Computed values

Crystal; Symmetry; Method; Remark; Result
In2GeTe; I-42d; HSE06+D3; -; total magnetic moment 0.00 μB/formula unit
CoS; P-3m1; r2SCAN+rVV10; -; total magnetic moment 0.00 μB per formula unit
FeSn2; P4/mmm; DFT (r2SCAN); another spin order may be lower; total magnetization 2.11 μB per formula unit
Ag2HfSiO5; P4/nmm; DFT (r2SCAN); -; magnetic moment per formula unit 0.00 μB
InO(NO3); P-1; rev-vdW-DF2; -; total magnetization 0.00 μB per formula unit
Cs3La8Ge7Se9; Cm; DFT (r2SCAN); -; total spin moment 0.00 μB per formula unit
Bi4MnFe7O18; P1; PBE+U; another spin order may be lower; magnetic moment 0.99 μB per formula unit
TaNbB4; P6/mmm; DFT (r2SCAN); -; magnetic moment 0.00 μB/formula unit
PbSeO3; Cc; DFT-PBE; -; magnetic moment 0.00 μB per formula unit
MnRu3Ga2; P2/m; DFT (r2SCAN); another spin order may be lower; net magnetic moment per f.u. 2.50 Bohr magnetons
LaTbC4; C2/m; DFT (r2SCAN); 4f moments left out; total magnetic moment per formula unit 0.00 μB
BaTiF5; Imma; DFT (r2SCAN); -; total magnetization 0.00 μB per formula unit